Computed values

At the PET-OMAD-S+D3(BJ) (machine-learned potential) level, Sb2STe2 (space group No. 160) shows a cell volume (hexagonal axes) of 404.5 Å³, a number of atoms in the cell of 15 and a volume per atom of 26.97 Å³.
At the PBE+D3(BJ) level, TiZrS4 (space group P-6m2) shows a cell volume of 119.3 Å³ and a number of formula units Z of 1.
According to r²SCAN, NiSiO3 (space group No. 15) has a cell volume of 426.7 Å³ and a number of atoms in the cell of 40.
According to r²SCAN, PdZnO2 (space group No. 166) has a cell volume (hexagonal axes, Z = 3) of 138.6 Å³.